Computed values

Calculations on B2 TiRu with DFT-PBE yield a volume of the conventional unit cell of 29.26 Å³ and a number of formula units Z of 1. With hybrid DFT (HSE06), we obtain for rock-salt yttrium(III) nitride (Fm-3m) a volume of the conventional unit cell (Z = 4) of 116.1 Å³ and a volume per atom of 14.51 Å³. Calculations on PdNi7Ge4Si4 (Pm) with DFT-PBEsol yield a volume of the conventional unit cell of 205.3 Å³, a number of atoms in the cell of 16 and a volume per atom of 12.83 Å³. Calculations on YZnPb (F-43m) with DFT (LDA) yield a volume of the conventional unit cell (Z = 4) of 280.7 Å³. With r2SCAN+rVV10, we obtain for ordered Sn0.5Ge0.5F4 (C2/m) a volume of the conventional unit cell (20 atoms) of 248.8 Å³ and a volume per atom of 12.44 Å³. With MS-PBEl, we obtain for Ni (Pm-3n) a volume of the conventional unit cell (8 atoms) of 86.60 Å³ and a volume per atom of 10.83 Å³. With PET-OMat-S+D3(BJ) (machine-learned potential), we obtain for LuSeCl (Pmmn) a volume of the conventional unit cell of 160.1 Å³ and a number of formula units Z of 2. Calculations on C (R-3m) with vdW-DF-cx yield a volume of the conventional unit cell (hexagonal axes) of 105.7 Å³ and a number of atoms in the cell of 12. Calculations on Ni8P (I4/mmm) with DFT (r2SCAN) (remark: doubtful) yield a volume of the conventional unit cell (18 atoms) of 187.4 Å³. Calculations on the Ca-La-Cu compound CaLa2Cu (Cmcm) with DFT (r2SCAN) yield a volume of the conventional unit cell of 501.0 Å³ and a number of formula units Z of 4. With DFT (r2SCAN), we obtain for scandium hafnium tantalum oxide (ScHfTaO6) (P321) a volume of the conventional unit cell (Z = 3) of 318.6 Å³. With DFT-PBEsol, we obtain for PbMgCd2TeSSe2 (P1) a volume of the conventional unit cell (8 atoms) of 232.8 Å³. With r2SCAN+D3(BJ), we obtain for Ba2ZnSbO6 (Fm-3m) a volume of the conventional unit cell of 542.7 Å³, a number of atoms in the cell of 40 and a volume per atom of 13.57 Å³. Calculations on terbium iron germanide (Tb4Fe7Ge6) (Im-3m) with DFT-PBE yield a volume of the conventional unit cell (Z = 2) of 560.0 Å³. Calculations on SnF2 (tin difluoride) (Fm-3m) with MACE-MPA-0 (machine-learned potential) yield a volume of the conventional unit cell (12 atoms) of 207.0 Å³. With rev-vdW-DF2, we obtain for KOsOCl4 (C2/m) a volume of the conventional unit cell (14 atoms) of 308.8 Å³. Calculations on gamma-TiCu with DFT-PBEsol yield a volume of the conventional unit cell (4 atoms) of 55.31 Å³ and a volume per atom of 13.83 Å³. With HISS, we obtain for the Ta-Co-Rh compound Ta3Co3Rh2 (Amm2) a volume of the conventional unit cell (Z = 2) of 218.9 Å³. Calculations on Ag2In (Fd-3m) with DFT-PBEsol yield a volume of the conventional unit cell of 465.7 Å³, a number of formula units Z of 8 and a volume per atom of 19.41 Å³. With OFR2, we obtain for YCo2Si2 (I4/mmm) a volume of the conventional unit cell (Z = 2) of 142.5 Å³. With rSCAN, we obtain for TiSiO4 (P21) a volume of the conventional unit cell (12 atoms) of 245.2 Å³. With WC, we obtain for Cs3SbBr6 (Fm-3m) a volume of the conventional unit cell (40 atoms) of 1739 Å³. Calculations on indium gallium arsenide (InGa3As4) (Pmm2) with DFT-PBEsol yield a volume of the conventional unit cell of 191.5 Å³ and a number of formula units Z of 1. Calculations on Mn2WCo3Pt3Ni3 (P-1) with MACE-MPA-0 (machine-learned potential) yield a volume of the conventional unit cell (12 atoms) of 155.9 Å³.